DFT results

Calculations on cubic K6SrI8 (Fm-3m, #225) with DD-RSH-CAM with spin-orbit coupling yield a calculated minimum direct energy gap less the fundamental gap with the dielectric-dependent range-separated hybrid DD-RSH-CAM of 0.00 eV.